First-principles data

At the PET-MAD-S 1.6 (machine-learned potential) level, SnPdAg$_{4}$ in C2 shows a volume of the unit cell of 212.5 Å³, a number of atoms in the cell of 12 and a volume per atom of 17.71 Å³.
According to MACE-MPA-0 (machine-learned potential), HfSTe in F$\bar{4}$3m has a volume of the unit cell of 1367 Å³, a number of atoms in the cell of 48 and a volume per atom of 28.48 Å³.
At the r2SCAN level, HfZn$_{2}$GeO$_{6}$ in R3 shows a volume of the unit cell (hexagonal axes) of 319.9 Å³ and a number of formula units Z of 3.
According to r2SCAN, GaLaGe$_{2}$O$_{7}$ in P2$_{1}$/c has a volume of the unit cell of 562.8 Å³ and a number of formula units Z of 4.
At the r²SCAN+rVV10 level, NaLiAs2S4 in P1 shows a volume of the unit cell of 169.4 Å³ and a number of formula units Z of 1.
At the HISS level, AlGa$_{2}$In$_{4}$AsSb$_{6}$ in Cm shows a volume of the unit cell of 861.0 Å³ and a number of formula units Z of 2.
According to r²SCANh, CuFeO$_{5}$As in C2/c has a volume of the unit cell (32 atoms) of 364.5 Å³.
According to PBEsol+D3(BJ), dhcp Al in P6$_{3}$/mmc has a volume of the unit cell (4 atoms) of 62.66 Å³.
At the SevenNet-l3i5+D3(BJ) (machine-learned potential) level, Bi$_{4}$SeS$_{5}$ in Pm shows a volume of the unit cell of 256.3 Å³ and a number of atoms in the cell of 10.
At the PBE level, Ir$_{4}$LaBa in F$\bar{4}$3m shows a volume of the unit cell (Z = 4) of 477.1 Å³.
At the LDA level, MnNi$_{2}$Co in P2/m (remark: doubtful) shows a volume of the unit cell (Z = 1) of 40.08 Å³ and a volume per atom of 10.02 Å³.
According to HSE06, CrTiZr$_{2}$Hf$_{2}$N$_{6}$ in C2 (remark: not the ground state) has a volume of the unit cell of 264.7 Å³ and a number of atoms in the cell of 24.
According to rev-vdW-DF2, α-GeSe in Pnma has a volume of the unit cell of 188.7 Å³ and a number of atoms in the cell of 8.
At the r2SCAN level, low-temperature phase BiMn in P6$_{3}$/mmc shows a volume of the unit cell (Z = 2) of 97.28 Å³.
At the r2SCAN level, Zn$_{2}$Cu$_{4}$SiGeSe$_{6}$Te$_{2}$ in Pm shows a volume of the unit cell of 364.1 Å³ and a number of atoms in the cell of 16.
According to PBEsol, AlCaGeH in P3m1 has a volume of the unit cell of 68.39 Å³, a number of formula units Z of 1 and a volume per atom of 17.10 Å³.
At the r²SCAN+rVV10 level, Ag$_{2}$KBr$_{3}$ in Pmmn shows a volume of the unit cell of 336.2 Å³, a number of formula units Z of 2 and a volume per atom of 28.02 Å³.
According to r2SCAN, Ir$_{2}$Co$_{2}$Fe in R$\bar{3}$m has a volume of the unit cell (hexagonal axes) of 191.5 Å³, a number of atoms in the cell of 15 and a volume per atom of 12.77 Å³.
At the r²SCANh level, ZnInGaO4 in R3m shows a volume of the unit cell (hexagonal axes) of 242.3 Å³ and a number of atoms in the cell of 21.
At the r2SCAN level, cubic perovskite OsNaO$_{3}$ shows a volume of the unit cell of 56.70 Å³ and a number of formula units Z of 1.
At the SevenNet-l3i5 (machine-learned potential) level, HfZr$_{2}$SiO$_{8}$ in Cmmm shows a volume of the unit cell of 281.6 Å³ and a number of formula units Z of 2.
At the MACE-MPA-0 (machine-learned potential) level, La3TaO7 in C2221 shows a volume of the unit cell (Z = 4) of 681.2 Å³.
According to r2SCAN, Pt$_{3}$Y$_{7}$ in P6$_{3}$mc has a volume of the unit cell of 539.0 Å³ and a number of formula units Z of 2.
According to r²SCAN+D4, Ga$_{2}$ZnBr$_{4}$ in Fddd has a volume of the unit cell of 1900 Å³ and a number of formula units Z of 8.